Q: What does HSE12 give for cubic BiTe (space group Fm-3m)?
A: The theoretical band gap is 0.00 eV.

Q: What does hybrid DFT (HSE06) give for Na2AcYS4 (space group P2/m) (at 1.5 GPa)?
A: The theoretical band gap is 3.34 eV.

Q: What does hybrid DFT (HSE06) give for a (001)-oriented surface of orthorhombic In2IrO6 (space group Pnnm) (film 8.7 angstroms in thickness)?
A: The theoretical band gap is 0.00 eV.

Q: What does hybrid DFT (HSE06) give for BaAg2GeTe4 (space group I222)?
A: The theoretical band gap is 0.11 eV.